[r²SCAN] FeNi3Be2 (P4/mmm): average energy of a set of vacancies = 1.75 eV
[r²SCAN] rhombohedral Ca3SiO5 (R3m): heat capacity per unit mass at 300 K = 0.747 kJ/(kg K)
[r²SCAN] Ti4MnIr (P4/mmm): mean local plus induced spin moment per Mn atom = 1.18 μ_B
[r²SCAN] BaNd3CuTe4 (R3m) (remark: 4f moments left out): magnetic moment = 0.0 Bohr magnetons per atom
[r²SCAN+rVV10] Pt2Te4Cl (R-3m): calculated electronic band gap = 0.0 eV
[rev-vdW-DF2] W5Al2C3 (R-3m), Mo-on-W substitution (Mo_W) (site 3 of 3), sublattice concentration 1/20 (remark: doubtful: the cells may differ in a second way, such as a distortion that only some of them made, so their differences needn't come from the stated change): density of states N(E) averaged over approximately E_F ± 0.4 eV = 0.601 states/eV per atom
[SCAN] B5PAs2Sb2 (I-4m2) (remark: doubtful: it includes the strain energy of another functional's geometry): ΔE_f = 0.1 eV per atom
[HSE] Ga3Al5PAs7 (Pm), uniaxial [001] strain of -1.6%: maximum first-shell P–neighbour separation r_max = 2.412 Å, average strain perpendicular to the loading direction = 0.327 %
[r²SCAN+rVV10] In2SnTe2 (C2/m): Bader volume averaged over In sites = 28.7 Å3, Bader volume averaged over Sn sites = 27.7 Å3, Bader volume averaged over Te sites = 39.4 Å3
[r²SCAN] Cd2SO (P-4m2) (remark: doubtful: two programs disagree under PBEsol): κ_l,avg (300 K) = 7.444 W m-1 K-1, κ_L (⊥ c, 300 K) = 8.809 W m-1 K-1, lattice thermal conductivity κ_L along c at 300 K = 4.715 W m-1 K-1, directionally averaged lattice thermal conductivity at 300 K without isotope scattering = 7.627 W m-1 K-1
[GGA-PBEsol] Ba2AgAuO4 (C2/m), +3.38% shear deformation between [100] and [001]: softest optical mode frequency at q = 0 (negative if unstable) = 42.02 cm⁻¹
[r²SCAN] Fr2TlInF6 (Fm-3m): E(VB) − E(VB−1) = 1.86 eV
[r²SCAN] Cd2GeSiP4 (I-4) (remark: signs depend on the cell's orientation): ionic contribution to the electro-optic coefficient r41 = 0.03 pm/V, ionic contribution to the electro-optic coefficient r63 = 0.02 pm/V, ionic contribution to the electro-optic coefficient r51 = -0.07 pm/V, ionic contribution to the electro-optic coefficient r13 = -0.12 pm/V
[HSE] Li2ZnGe (F-43m): ΔE_f = -0.4 eV per atom
[r²SCAN+U] SrMn4O8 (C2/m), at 300 kelvin: κ_L = 11 W m-1 K-1, lattice thermal conductivity κ_pure of isotopically pure material = 11 W m-1 K-1, κ_L at 100 nm grain size = 8.0 W m-1 K-1, lattice thermal diffusivity (D_lat) = 5.0 mm²/s, constant-volume heat capacity = 2.19 MJ/(m³ K), heat-capacity-weighted anharmonic linewidth-to-frequency ratio in percent = 1.2
[r²SCAN] Ag9InSn2 (P-6m2), (0001) biaxial strain, ε_∥ = +3%, ε_⊥ = 0: mean distance to the closest neighbouring atom = 2.940 Å, shortest Sn–X distance (X in the first shell) = 3.102 Å, maximum first-shell Sn–neighbour separation r_max = 3.163 Å
[SevenNet-l3i5 (machine-learned potential)] KRbAg2ZrTe4 (P2): bulk modulus B = 15 GPa
[r²SCAN] BaHOCl (P63mc): softest optical mode frequency at q = 0 (negative if unstable) = 29.83 cm⁻¹, mean clamped-ion dielectric constant = 2.652, static refractive index n(0) averaged over directions = 1.628, linear birefringence (e-ray index minus o-ray index) = -0.022
[WC] HfMn3Zn8 (P3m1): magnetic moment = 0.8 Bohr magnetons per atom
[r²SCAN + spin-orbit coupling] SrY2O4 (Fd-3m), electrons: maximum power factor divided by relaxation time at 300 K = 4.8 ×10¹⁰ W/(m K² s), maximum power factor divided by relaxation time at 600 K = 17 ×10¹⁰ W/(m K² s), maximum power factor divided by relaxation time at 900 K = 34 ×10¹⁰ W/(m K² s)
[HSE] MoSeS (P-6m2), Mo vacancy, site 1d at 1/3 2/3 0.5: E(0/+) - E_VBM = 0.26 eV, E_CBM - E(0/+) = 0.73 eV
[r²SCAN+rVV10] C10H16O3 (P21): calculated lowest direct bandgap = 4.45 eV
[HSE] Cu2HgO4 (I41/a), N-on-O substitution (N_O): E(0/+) - E_VBM = 0.90 eV, E_CBM - E(0/+) = 0.71 eV, E(-/0) - E_VBM = 1.51 eV, E_CBM - E(-/0) = 0.09 eV
[r²SCAN] MnPt5Au2 (I4/mmm): modulus of rigidity (G) = 60.0 GPa, Young's modulus E = 164 GPa, Poisson ratio = 0.37, density = 18.8 g/cc, bulk modulus B = 212 GPa, universal elastic anisotropy (A_U) = 0.30